Calculated properties

r²SCAN run on TaRuSi (P-62m) finished: unscreened plasma energy of free electrons = 2.71 eV, least unscreened plasma energy over polarisations = 2.18 eV, lowest plasmon = 22.54 eV, sunlight absorbed by an opaque piece = 44 %, daylight through a 10 nm film = 14 %, width of hyperbolic range = 0.00 eV